Computed values

Calculations on PdSe (R-3m, no. 166) with optPBE-vdW yield a unit cell volume (hexagonal axes) of 245.1 Å³, a number of formula units Z of 6 and a volume per atom of 20.42 Å³.
With r²SCAN, we obtain for CaMgZn₄N₄ (P-3m1, no. 164) a unit-cell volume of 115.5 Å³, a number of atoms in the cell of 10 and a volume per atom of 11.55 Å³.
Calculations on FrPd₂Sb (Pmmn, no. 59) with r²SCAN+rVV10 yield a unit-cell volume (Z = 2) of 235.5 Å³ and a volume per atom of 29.44 Å³.
With r²SCAN+D3(BJ), we obtain for TaMoRu3Rh3 (P-6m2) a volume of the conventional unit cell of 112.3 Å³ and a number of formula units Z of 1.
Calculations on Cu (Fm-3m) with GGA-PBE yield a unit cell volume of 48.77 Å³ and a number of atoms in the cell of 4.
With HSE, we obtain for NbSiP (P4/nmm, no. 129) a unit cell volume (Z = 2) of 89.59 Å³.
With r²SCAN, we obtain for ordered BeSiSb₀.₅P₁.₅ (C2, no. 5) a cell volume (16 atoms) of 294.6 Å³.
Calculations on TlHTe (P-1, no. 2) with SevenNet-l3i5+D3(BJ) (machine-learned potential) yield a volume of the unit cell of 173.0 Å³ and a number of atoms in the cell of 6.
With mBEEF, we obtain for ordered PbS₀.₂₅Se₀.₅Te₀.₂₅ (R3m, no. 160) a volume of the unit cell (hexagonal axes) of 718.7 Å³, a number of atoms in the cell of 24 and a volume per atom of 29.94 Å³.
With r²SCAN, we obtain for W5MnIr6 (Immm) a unit cell volume of 353.5 Å³, a number of formula units Z of 2 and a volume per atom of 14.73 Å³.
With PBE+U, we obtain for Rb₂EuTa₂O₇ (Cmcm, no. 63) a volume of the conventional unit cell (Z = 4) of 746.4 Å³ and a volume per atom of 15.55 Å³.
Calculations on CaFe2N3 (Cmc21) with r²SCAN yield a volume of the unit cell of 299.5 Å³ and a number of atoms in the cell of 24.
Calculations on Zr₂NiIn (P4/mmm, no. 123) with GGA-PBEsol yield a cell volume V of 73.86 Å³, a number of atoms in the cell of 4 and a volume per atom of 18.47 Å³.
With GGA-PBEsol, we obtain for ScCoSi (P4/nmm, no. 129) a conventional cell volume of 88.50 Å³ and a number of formula units Z of 2.
With rSCAN, we obtain for TiSe₂ (Pbcn, no. 60) a volume of the conventional unit cell (12 atoms) of 264.7 Å³ and a volume per atom of 22.06 Å³.
With HISS+SOC, we obtain for WTiC₂ (R-3m, no. 166) a conventional cell volume (hexagonal axes) of 118.9 Å³, a number of atoms in the cell of 12 and a volume per atom of 9.907 Å³.